Simulation summary

| Formula | Symmetry | Method | Remark | Result |
|---|---|---|---|---|
| cubic lithium chloride (100)/rhombohedral LiRhO2(0001) interface | - | r²SCAN+rVV10 | - | work of separation per unit area 0.606 J m-2; minimum distance across the interface d_min 1.94 Å; interface dipole potential step ΔV 1.82 eV |
| Ga5Al2 | P4/mbm | r2SCAN meta-GGA | - | C11 79.6 GPa; C12 58.1 GPa; C13 52.7 GPa; C33 99.1 GPa; C44 22.7 GPa; C66 9.8 GPa |
| ordered Sn0.5Si0.5O2 | Cmmm, orthorhombic | r2SCAN meta-GGA | - | strong optical absorption onset E_onset at 10 μm⁻¹ 5.175 eV; power reflection coefficient at 589 nm 9.921 %; refractive index at 589 nm 1.920; extinction coefficient at 589 nm 0.000; refractive index at 193 nm 2.163; extinction coefficient at 193 nm 0.308 |
| Ca2LaSr6 | P-1, triclinic | r2SCAN meta-GGA | - | interstitial electron count per f.u. 0.24 |
| CsI6U | R-3, rhombohedral | r²SCAN+U | - | shortest U–I bond length 2.94 Å; shortest Cs–I bond length 4.14 Å |
| magnesium metasilicate | P-1, triclinic | r2SCAN meta-GGA | - | magnetic moment per atom 0.0 μ_B/atom |
| AgLaO2 | P63/mmc, hexagonal | r²SCAN+D3(BJ)-ATM | - | lowest optical-branch frequency at the BZ center (negative for an imaginary mode) 22.94 cm⁻¹; mean high-frequency relative permittivity 4.491; n_∞ (orientational average) 2.119; double refraction (n_e − n_o) -0.060 |
| Ba2CuMg6Zn | Fm-3m, cubic | r2SCAN meta-GGA | - | Ba 5p orbital occupancy per atom 6.0; band center ε_5p − E_F of occupied Ba states -14.24 eV; Cu 3d orbital occupancy per atom 9.9; band center ε_3d − E_F of occupied Cu states -3.57 eV; Zn 3d orbital occupancy per atom 10; band center ε_3d − E_F of occupied Zn states -7.65 eV |
| Al6BaCu | P4/mmm, tetragonal | r2SCAN meta-GGA | - | spectral position of the reflectivity minimum 740 nm; reflectivity at the dip wavelength 50 % |
| Ag2I6Np | R3, rhombohedral | r²SCAN+rVV10 | - | hole effective mass in the ab plane 3.3 mₑ; m_h* along c 2.5 mₑ |
| Fm-3m Al(111) on P63/mmc BaAgSb(10-10), fit 2 | - | r²SCAN+rVV10 with HSE06 band edges | this method failed a lab check: a barrier's change between two metals on one substrate | n-SBH 0.612 eV; p-SBH -0.258 eV |
| BMgNi3 | Pm-3m, cubic | r2SCAN meta-GGA | - | optical dielectric constant (real part, 633 nm) -8.1; imaginary part of the dielectric constant at a wavelength of 633 nm 16 |